Calculated properties

In2B2Al3As7 (R3m)
functional: TM
cell volume (hexagonal axes, 42 atoms): 902.1 Å³

Au2Cd2MgY (P-3m1, no. 164)
functional: PBEsol
cell volume (6 atoms): 123.4 Å³

ordered PdSi0.25Ge0.75 (Pm, no. 6)
functional: PBEsol
cell volume (8 atoms): 124.1 Å³

BiMnSi2 (P1, no. 1)
functional: r²SCAN+rVV10
cell volume: 2883 Å³
number of atoms in the cell: 160

OSr2Te (P4/nmm, no. 129)
functional: PET-OMAD-S (machine-learned potential)
cell volume: 210.2 Å³
number of formula units Z: 2
volume per atom: 26.28 Å³

S3Sb4Se3 (Pmn21, no. 31)
functional: PET-MAD-S 1.6+D3(BJ) (machine-learned potential)
cell volume: 525.4 Å³
number of formula units Z: 2

Au3AsSeS2 (Cm)
functional: optB88-vdW
cell volume (Z = 2): 326.5 Å³

LiHF2 (Pnnm)
functional: r²SCAN
cell volume (8 atoms): 62.40 Å³
volume per atom: 7.800 Å³

Sr (Fm-3m, no. 225)
functional: PBEsol+D3(BJ)
cell volume (4 atoms): 194.6 Å³

Hf4Co7Ge6 (Im-3m)
functional: TPSS
cell volume: 468.1 Å³
number of formula units Z: 2

Ba3TiO5 (P-43m)
functional: HSE06
cell volume (9 atoms): 175.7 Å³

Rb2BaU2O7 (I4/mmm)
functional: r²SCAN+U
cell volume: 439.0 Å³
number of formula units Z: 2